SOGGA gives NbNi3Ge2 (P63/mmc) a formation energy per atom of -0.46 eV/atom.
r²SCAN+rVV10 gives K3TaI2Cl6 (C2/m, #12) a formation energy per atom of -1.75 eV/atom.
MS2 gives HgCu2SbS4 (I-42m) (remark: doubtful: it includes the strain energy of another functional's geometry) a formation energy per atom of -0.11 eV/atom.
RPA predicts that Cr5Ge3 (I4/mcm, #140) (r2SCAN-optimized structure) has a formation energy per atom of 0.04 eV/atom.
r²SCAN predicts that Cs3Pa4O12 (Im-3m, #229) has a formation energy per atom of -3.23 eV/atom.
r²SCAN predicts that PrZr3F15 (R3m, #160) has a formation energy per atom of -4.11 eV/atom.
r²SCAN gives Cr5Rh6Al (Immm, #71) a formation energy per atom of -0.29 eV/atom.
r²SCAN+rVV10 gives NaGe2As2 (R-3m, #166) a formation energy per atom of -0.21 eV/atom.
HSE gives BaSr2Zn (P4/mmm) (remark: doubtful: it includes the strain energy of another functional's geometry) a formation energy per atom of -0.05 eV/atom.
r²SCAN predicts that CsCaHF2 (P4/mmm, #123) has a formation energy per atom of -2.66 eV/atom.
r²SCAN gives CaPtGe3 (I4mm, #107) a formation energy per atom of -0.60 eV/atom.
r²SCAN+rVV10 predicts that Sn4SSe3 (Pm) has a formation energy per atom of -0.49 eV/atom.
r²SCAN predicts that Ga(SH)S (Pna21, #33) has a formation energy per atom of -0.56 eV/atom.
r²SCAN+rVV10 gives La7Co2Bi3 (Cmmm, #65) a formation energy per atom of -0.63 eV/atom.
r²SCAN-L gives ZrV3C4 (Pm-3m) a formation energy per atom of -0.50 eV/atom.
r²SCAN+rVV10 predicts that TlGdSeS (R3m) has a formation energy per atom of -1.63 eV/atom.